DFT results

F6InRu [R-3, no. 148] by r2SCAN shifted to the HSE06 gap → long-wavelength refractive index 1.62, electronic contribution to the dielectric constant 2.62, refractive index at 589 nm 1.64, Δn(λ → ∞) 0.008, birefringence value (Δn) at λ = 589 nm 0.011, Abbe value 28
rock-salt SbTb, CB electrons by HSE06 hybrid DFT → thermopower S with 1e+18 carriers/cm³ at 300 K -4 uV/K, thermopower S with 1e+19 carriers/cm³ at 300 K -4 uV/K, thermopower S with 1e+20 carriers/cm³ at 300 K -5 uV/K, thermopower S with 1e+21 carriers/cm³ at 300 K -8 uV/K